Calculated properties

With r2SCAN, we obtain for Ra₂CaRuO₆ (Fm3̄m, #225) a quadrupole coupling size (O) of 2.58 MHz and a highest NQR line (O) of 0.741 MHz. With r2SCAN+U+rVV10, we obtain for CrH₂Br₆ (C2/c, #15) a quadrupole coupling size (Cr) of 3.11 MHz, a highest NQR line (Cr) of 1.63 MHz and a field gradient's asymmetry (H) of 0.02. Calculations on La₂Pt₉In (Cmmm, #65) with r2SCAN yield a quadrupole coupling size (In) of 306 MHz and a highest NQR line (In) of 47.7 MHz. Calculations on Cs₂OsCl₆ (Fm3̄m, #225) with r2SCAN+rVV10 yield a quadrupole coupling size (Cl) of 34.5 MHz and a highest NQR line (Cl) of 17.4 MHz.